According to DFT (r2SCAN), hexagonal Na3Li4Mg3Cl13 (space group P63) has a minimum principal piezoelectric strain coefficient for a field along the polar axis of -6.5 pC/N, a largest squared coupling factor of the thickness-shear mode of 6.0 %, a maximum e31,f of 0.22 C/m² and a highest thin-film figure of merit for energy harvesting (e31,f²/ε) of 1.1 GPa.
According to DFT-PBEsol, hexagonal CsV3O6(SeO3)(TeO3) (space group P63) has a minimum principal piezoelectric strain coefficient for a field along the polar axis of 3.7 pC/N, a largest squared coupling factor of the thickness-shear mode of 2.1 %, a maximum e31,f of 0.45 C/m² and a highest thin-film figure of merit for energy harvesting (e31,f²/ε) of 2.0 GPa.